crystal; symmetry; system; theory; remark; static dielectric constant; expt.
AgPbF3; R3c; -; DFT (r2SCAN); -; 15; -
GaAlAs2; P3m1; -; DFT-PBEsol; doubtful; 14; -
Zn4Te3S; P-43m; -; DFT-PBEsol; doubtful; 11; -
Cs3NbO8; I-42m; -; DFT-PBEsol; -; 10; -
NaSnSbTe3; P3m1; -; r2SCAN+rVV10; -; 93; -
copper diphosphide; P21/c; -; DFT (r2SCAN); -; 15; -
Hg3Te2Br2; I213; -; r2SCAN+rVV10; -; 18; -
K2BaO2; P-3m1; -; r2SCAN+rVV10; -; 20; -
Mg2ZnO3; I4/mmm; (001) biaxial strain, ε = +1.6%; DFT-PBEsol; -; 16; -
Li2ZrS3; C2/c; -; DFT (r2SCAN); -; 37; -
K2TiOF4; P4mm; -; hybrid DFT (HSE06); -; 8; -
Na2BeB2O5; C2; -; DFT (r2SCAN); -; 6; -
ScGaN2; P3m1; -; DFT-PBEsol; -; 13; -
Al2ScInN4; R-3m; -; DFT-PBEsol; -; 29; -
rock-salt sodium iodide; -; -; DFT-PBEsol; -; 7; static permittivity 7.28 (NaCl type)
La2Zr2O7; Fd-3m; -; DFT (r2SCAN); -; 30; static permittivity 25 (ceramic)
3R-moly disulfide; -; -; r2SCAN+rVV10; -; 12; MoS2 (2H, P63/mmc): static permittivity 6.28 (single crystal, along c, 298 K, derived from single-oscillator fit, infrared reflectance)
LuYO3; P3m1; at the lattice parameters of LaYO3; DFT (LDA); -; 54; -
Bi2CdTe4; R-3m; -; r2SCAN+rVV10; -; 58; -
caesium calcium hydride; Pm-3m; (111) biaxial strain, ε = +1%; r2SCAN+D4; -; 8; -
MgCdZn2O4; Pmm2; (100) biaxial strain, ε = -3%; DFT (LDA); doubtful; 9; -
CaMgC2N4; C2/m; -; DFT-PBEsol; -; 9; -
Cs2TeO4; C2/m; -; DFT (r2SCAN); -; 7; -
diindium trioxide; P-3m1; -; DFT-PBE; doubtful; 47; -